PET-OMat-S (machine-learned potential) gives bcc elemental rubidium a unit cell volume of 180.5 Å³ and a number of atoms in the cell of 2. r2SCAN gives V₂FeCo₉ intermetallic [#123] a volume of the unit cell (12 atoms) of 131.8 Å³. PET-OMAD-S (machine-learned potential) predicts that Mg₆ZnS₂Se₅ [#160] has a conventional cell volume (hexagonal axes, 42 atoms) of 1030 Å³. r2SCAN gives Pt2SiGe [Pmc21] a cell volume V (8 atoms) of 126.3 Å³. PBEsol predicts that Cd₂Zn₃Hg₃S₆Se₂ [#1] has a conventional cell volume (16 atoms) of 377.7 Å³ and a volume per atom of 23.61 Å³. PBEsol gives molybdenum (Mo) a unit cell volume of 30.87 Å³, a number of atoms in the cell of 2 and a volume per atom of 15.43 Å³. PET-MAD-S 1.6 (machine-learned potential) predicts that Pb2TeSe [P4/mmm] has a unit cell volume (4 atoms) of 117.2 Å³. LDA gives Li2NbVF6 [R3] (remark: doubtful) a volume of the conventional unit cell (hexagonal axes, Z = 3) of 294.8 Å³.